We ran PET-MAD-S 1.6 (machine-learned potential) on SnZnBeSiP4 (space group I-4, no. 82) and found that its conventional cell volume is 312.5 Å³ and its number of atoms in the cell is 16. When TaRb2SBr5 (space group I4mm, no. 107) is calculated with rev-vdW-DF2, the conventional cell volume (18 atoms) is 571.3 Å³. When GaPtNiLa (space group R3m, no. 160) is calculated with r2SCAN+rVV10, the conventional cell volume (hexagonal axes, Z = 3) is 233.6 Å³ and the volume per atom is 19.47 Å³. When Fe9Cd3O16 (space group Pm, no. 6) is calculated with r2SCAN+U, the conventional cell volume (Z = 1) is 325.9 Å³. We ran PET-OMat-S (machine-learned potential) on SiGe (space group R-3m, no. 166) and found that its conventional cell volume (hexagonal axes, 24 atoms) is 527.9 Å³. We ran HSE06+D3(BJ) on vanadium pentasulfide (V2S5) (space group P21/m, no. 11) and found that its conventional cell volume is 267.8 Å³, its number of formula units Z is 2 and its volume per atom is 19.13 Å³. When titanium orthosilicate (TiSiO4) (space group P2/c, no. 13) is calculated with PET-OMAD-S (machine-learned potential), the conventional cell volume is 106.7 Å³ and the number of formula units Z is 2. When Cu2BaO2 (space group I41/amd, no. 141) is calculated with r2SCAN+rVV10, the conventional cell volume (20 atoms) is 323.8 Å³. When perovskite cesium cadmium fluoride is calculated with SCAN, the conventional cell volume (Z = 1) is 89.50 Å³. When wurtzite MgS (space group P63mc) is calculated with PET-OMat-S (machine-learned potential), the conventional cell volume is 92.31 Å³ and the number of atoms in the cell is 4. We ran BEEF-vdW on CoRuLaAs2 (space group I-4m2, no. 119) and found that its conventional cell volume (Z = 2) is 187.5 Å³. When Pb2SnSeTe2 (space group P3m1, no. 156) is calculated with rev-vdW-DF2, the conventional cell volume (Z = 1) is 192.0 Å³ and the volume per atom is 32.00 Å³. We ran DFT-r2SCAN on Ga2Mg2Ca2Sr (space group R-3m, no. 166) and found that its conventional cell volume (hexagonal axes) is 596.2 Å³ and its number of formula units Z is 3. We ran PET-MAD-S 1.6 (machine-learned potential) on AlAgB4C4 (space group P2/m, no. 10) and found that its conventional cell volume (Z = 1) is 96.00 Å³. When Ca(OH)Br·H2O (space group Pmm2, no. 25) is calculated with r2SCAN+D3, the conventional cell volume is 92.26 Å³, the number of atoms in the cell is 7 and the volume per atom is 13.18 Å³. When rhombohedral TaBiBa2O6 is calculated with DFT-PBEsol, the conventional cell volume (hexagonal axes, Z = 3) is 465.8 Å³ and the volume per atom is 15.53 Å³. We ran rVV10 on mercury telluride (HgTe) (space group Pnma, no. 62) and found that its conventional cell volume (Z = 4) is 275.4 Å³. We ran SevenNet-0 (machine-learned potential) on GaPt8Lu2Sb (space group R3m, no. 160) and found that its conventional cell volume (hexagonal axes) is 662.3 Å³, its number of formula units Z is 3 and its volume per atom is 18.40 Å³. We ran HSEsol on InBaNaP2 (space group I-4m2, no. 119) and found that its conventional cell volume (Z = 2) is 244.0 Å³. When Au2SrSi2 (space group I4/mmm, no. 139) is calculated with DFT-r2SCAN, the conventional cell volume (10 atoms) is 198.6 Å³. We ran AM05 on KO2F2 (space group C2/m) (remark: doubtful: it relaxed to a cell whose proportions differ from the given one's by over 8%) and found that its conventional cell volume is 191.3 Å³, its number of atoms in the cell is 10 and its volume per atom is 19.13 Å³. We ran PET-OMat-S+D3(BJ) (machine-learned potential) on KNaSr2Cl6 (space group R3) and found that its conventional cell volume (hexagonal axes, 30 atoms) is 919.8 Å³. When Bi4Ge (space group I4/mmm, no. 139) is calculated with DFT-PBE, the conventional cell volume (Z = 2) is 296.4 Å³. When HgZnSeTe (space group R3m) is calculated with Stillinger-Weber (force field), the conventional cell volume (hexagonal axes) is 332.3 Å³, the number of atoms in the cell is 12 and the volume per atom is 27.69 Å³. We ran PET-OMat-S (machine-learned potential) on TiZr4NbN6 (space group P4mm, no. 99) and found that its conventional cell volume is 139.2 Å³ and its number of formula units Z is 1. We ran DFT-r2SCAN on VTiC2 (space group P63/mmc, no. 194) and found that its conventional cell volume (Z = 2) is 76.00 Å³. When Ag2Na2SeTe (space group P4mm, no. 99) is calculated with DFT-PBE, the conventional cell volume is 144.8 Å³, the number of atoms in the cell is 6 and the volume per atom is 24.13 Å³. When Ta3W3Ru2 (space group Immm) is calculated with DFT-PBEsol, the conventional cell volume (Z = 2) is 253.1 Å³ and the volume per atom is 15.82 Å³. When Al2Mg3Pd3 (space group Pmm2, no. 25) is calculated with DFT-PBE, the conventional cell volume (Z = 1) is 131.9 Å³ and the volume per atom is 16.49 Å³. We ran SevenNet-l3i5 (machine-learned potential) on SnLiSr (space group P63/mmc, no. 194) and found that its conventional cell volume is 345.3 Å³ and its number of atoms in the cell is 12. When MoPt2-type Pt2V is calculated with PET-OMat-S (machine-learned potential), the conventional cell volume (6 atoms) is 88.20 Å³. We ran PET-OMAD-S+D3(BJ) (machine-learned potential) on Ga4SbAs2P (space group P-42m, no. 111) and found that its conventional cell volume is 181.1 Å³, its number of formula units Z is 1 and its volume per atom is 22.64 Å³.